Compound; Space group; Functional; Result; expt.
RhSbSe; P213; r2SCAN+rVV10; "density 8.46 g/cm³; energy above competing phases -133 meV/atom; cohesive energy 4.42 eV/atom"; density = 8.56 g/cm³ (pyrite type, 298 K, ordered, X-ray density)
Cr4B6O15; R3, #146; r2SCAN+U; "density 3.23 g/cm³; energy above competing phases 42 meV/atom"; -
Li3TaSe4; P-43m, #215; r2SCAN+rVV10; "density 3.63 g/cm³; energy above competing phases 52 meV/atom; cohesive energy 4.13 eV/atom"; -
Ni3TlIn2; P6/mmm; r2SCAN+rVV10; "density 9.86 g/cm³; energy above competing phases 28 meV/atom; cohesive energy 3.85 eV/atom; states at Fermi level 0.43 per eV per atom"; -